First-principles data

CoFe2Ni in Pmmm; WC; magnetic moment 6.91 μB/formula unit
FeGd2In8 in P4/mmm; PBE+U (remark: another spin order may be lower); magnetic moment 12.97 μB/formula unit
Cd4Se5Zn in Cmc21; HSE06+D3; magnetic moment 0.00 μB/formula unit
InSbO4 (indium antimonate) in P2/c; r²SCAN; magnetic moment 0.00 μB/formula unit
As2Rb2Zr in Ibam; r²SCAN; magnetic moment 0.00 μB/formula unit
Ag2NbS4Ta in P-6m2; r²SCAN; magnetic moment 0.00 μB/formula unit
Cl2H2MnO in Pnma; PBEsol (remark: other calculations of this phase find no net moment); magnetic moment 5.00 μB/formula unit
In4O7V2 in P-3m1; PBE+U; magnetic moment 0.00 μB/formula unit
MgO2Ti in C2/m; r²SCAN+U; magnetic moment 0.00 μB/formula unit
CdMgNiY2 in Cmcm; r²SCAN; magnetic moment 0.00 μB/formula unit
Ca6Pt2Ru in P-62m; r²SCAN; magnetic moment 0.00 μB/formula unit
Al3FeLu2 in R-3m; r²SCAN; magnetic moment 2.54 μB/formula unit